Within DFT-r2SCAN, gallium aluminum oxide (GaAlO3) (Cm, #8) is found to have a cell volume V of 199.4 Å³, a number of atoms in the cell of 20 and a volume per atom of 9.968 Å³.
β-thorium disilicide was studied in DFT-r2SCAN, where its cell volume V (3 atoms) equals 61.23 Å³ and its volume per atom equals 20.41 Å³.
Within PBE+U, lithium scandium nickel oxide (LiScNi2O4) (P4/nmm, #129) is found to have a cell volume V of 173.4 Å³ and a number of formula units Z of 2.
Within DFT-r2SCAN, D022 VPd3 (I4/mmm) is found to have a cell volume V (Z = 2) of 115.9 Å³ and a volume per atom of 14.49 Å³.
Ca2NiHg (Fm-3m) was studied in DFT-r2SCAN, where its cell volume V (Z = 4) equals 370.4 Å³ and its volume per atom equals 23.15 Å³.
γ-SnF2 (P41212) was studied in DFT-r2SCAN, where its cell volume V (12 atoms) equals 219.8 Å³ and its volume per atom equals 18.32 Å³.
Within DFT-HSE06, francium lithium mercury telluride (FrLiHgTe2) (I-4m2, #119) is found to have a cell volume V of 351.2 Å³, a number of atoms in the cell of 10 and a volume per atom of 35.12 Å³.
rubidium cadmium hafnium fluoride (RbCdHfF7) (Cmcm, #63) was studied in r2SCAN+rVV10, where its cell volume V (Z = 4) equals 630.0 Å³.
Rh4SnSi3 (Pm) was studied in DFT-r2SCAN, where its cell volume V equals 119.9 Å³, its number of formula units Z equals 1 and its volume per atom equals 14.99 Å³.
Within DFT-r2SCAN, SrGe2O5 (C2/c, #15) is found to have a cell volume V (Z = 12) of 1472 Å³.
Within DFT-HSE06, calcium iridium nickel phosphide (Ca2IrNi3P4) (P-4m2, #115) is found to have a cell volume V of 145.9 Å³ and a number of atoms in the cell of 10.
Within DFT-PBEsol, fcc lead is found to have a cell volume V of 119.4 Å³, a number of atoms in the cell of 4 and a volume per atom of 29.86 Å³.
Within optB88-vdW, NbReS2Se2 (R3m) is found to have a cell volume V (hexagonal axes, 18 atoms) of 360.0 Å³ and a volume per atom of 20.00 Å³.
Within HISS, Au2Ba4AsP (P2/m, #10) is found to have a cell volume V of 305.3 Å³, a number of formula units Z of 1 and a volume per atom of 38.16 Å³.
Within DFT-r2SCAN, intermetallic YNi2Ir3 (P6/mmm, #191) is found to have a cell volume V (6 atoms) of 93.60 Å³.
intermetallic Y2Ag7 (Cmcm, #63) was studied in DFT-r2SCAN, where its cell volume V equals 719.3 Å³, its number of formula units Z equals 4 and its volume per atom equals 19.98 Å³.
Within DFT-HSE06, Mg3HgO4 (P-6m2) is found to have a cell volume V (8 atoms) of 103.6 Å³.
Within DFT-r2SCAN, intermetallic PdNiIn2 (Fm-3m, #225) is found to have a cell volume V (Z = 4) of 261.9 Å³.
strontium copper fluoride (SrCu2F6) (C2/m, #12) was studied in DFT-r2SCAN, where its cell volume V equals 257.6 Å³, its number of atoms in the cell equals 18 and its volume per atom equals 14.31 Å³.
Within optB86b-vdW, PbNaSeBr (P4/nmm, #129) is found to have a cell volume V of 227.9 Å³ and a number of atoms in the cell of 8.
MoWS3Te (P3m1, #156) was studied in PET-OMat-S+D3(BJ) (machine-learned potential), where its cell volume V (6 atoms) equals 114.0 Å³ and its volume per atom equals 19.00 Å³.
Within SevenNet-l3i5 (machine-learned potential), Rb5NaO2Te (P4/mmm) is found to have a cell volume V (9 atoms) of 326.8 Å³ and a volume per atom of 36.31 Å³.
magnesium silver antimonide (Mg2AgSb) (Fm-3m, #225) was studied in DFT-PBEsol, where its cell volume V equals 334.1 Å³ and its number of atoms in the cell equals 16.
cubic strontium stannate was studied in DFT-PBEsol, where its cell volume V equals 67.12 Å³, its number of atoms in the cell equals 5 and its volume per atom equals 13.42 Å³.